[vdW-DF-cx] orthorhombic perovskite CaZrO3: calculated bandgap = 4.05 eV